r2SCAN with spin–orbit coupling gives holes in Lu3NbO7 (space group P-1) a thermoelectric power at 300 K and a carrier density of 1e+18 cm⁻³ of 652 μV K⁻¹, a thermoelectric power at 300 K and a carrier density of 1e+19 cm⁻³ of 454 μV K⁻¹, a thermoelectric power at 300 K and a carrier density of 1e+20 cm⁻³ of 264 μV K⁻¹ and a thermoelectric power at 300 K and a carrier density of 1e+21 cm⁻³ of 110 μV K⁻¹.
r2SCAN with spin–orbit coupling gives free holes in MgS (magnesium sulfide) (space group R3m) a thermoelectric power at 300 K and a carrier density of 1e+18 cm⁻³ of 569 μV K⁻¹, a thermoelectric power at 300 K and a carrier density of 1e+19 cm⁻³ of 373 μV K⁻¹, a thermoelectric power at 300 K and a carrier density of 1e+20 cm⁻³ of 192 μV K⁻¹ and a thermoelectric power at 300 K and a carrier density of 1e+21 cm⁻³ of 105 μV K⁻¹.
HSE06 with spin–orbit coupling gives free holes in 1T-titanium diselenide (space group P-3m1) a thermoelectric power at 300 K and a carrier density of 1e+18 cm⁻³ of -15 μV K⁻¹, a thermoelectric power at 300 K and a carrier density of 1e+19 cm⁻³ of -14 μV K⁻¹, a thermoelectric power at 300 K and a carrier density of 1e+20 cm⁻³ of 4 μV K⁻¹ and a thermoelectric power at 300 K and a carrier density of 1e+21 cm⁻³ of 18 μV K⁻¹.
HSE06 with spin–orbit coupling gives free carriers (electrons) in monoclinic Ba2BiSbO6 a thermoelectric power at 300 K and a carrier density of 1e+18 cm⁻³ of -438 μV K⁻¹, a thermoelectric power at 300 K and a carrier density of 1e+19 cm⁻³ of -249 μV K⁻¹, a thermoelectric power at 300 K and a carrier density of 1e+20 cm⁻³ of -112 μV K⁻¹ and a thermoelectric power at 300 K and a carrier density of 1e+21 cm⁻³ of -40 μV K⁻¹.